r2SCAN with spin–orbit coupling gives the cesium calcium copper hydride CsCaCuH4 [P21/m, #11] a VB spin splitting of 0.00 meV, a valence-band spin-splitting strength αv of 0.00 eV Å, a spin splitting of the conduction band of 0.00 meV and a k-linear conduction-band spin-splitting coefficient of 0.00 eV Å.
r2SCAN predicts that intermetallic V4Mo5 [C2/m, #12] has a mean V Bader volume of 11.1 Å³ and a mean Mo Bader volume of 17.2 Å³.
GFN1-xTB (tight binding) predicts that the zirconium sulfide ZrS3 [P21/m, #11] (-1.5% strain applied along the [001] axis) (remark: doubtful: it relaxed to a cell whose proportions differ from the given one's by over 8%) has an electron effective mass of 0.95 m_0.
r2SCAN+rVV10 predicts that K2CeSb2S6 [C2/m, #12] has a volume per atom of 28.1 Å3/atom.